Calculated properties

crystal  symmetry  system  method  remark  result
AgAsTeO$_6$  P$\bar{3}$1c, #163  at 300 kelvin  DFT (r2SCAN)  -  frequency below which heat is carried (50%) 126 cm-1; frequency below which heat is carried (90%) 328 cm-1
Hf$_2$PdCu$_3$  P4mm, #99  -  MS-B86bl  doubtful: it includes the strain energy of another functional's geometry  formation energy -0.37 eV per atom
VSi$_4$C$_5$  I$\bar{4}$, #82  -  DFT-PBEsol  -  largest atomic moment 0.67 μB; magnetisation 0.11 T; size of the spin polarisation at Fermi level 91 %; lead of parallel spins over the best other order 19 meV per magnetic atom
MoNi$_2$Pd$_5$  Pbam, #55  -  DFT (r2SCAN)  -  resistivity times mean free path along worst axis 23.3 ×10⁻¹⁶ Ω m²